First-principles data

compound	space group	functional	ε$_{misfit}$ for the best simple lattice match to h-BN(0001) without symmetry breaking [%]
Bi$_{2}$SeS$_{2}$	R$\bar{3}$m, #166	r²SCAN+D4	6.36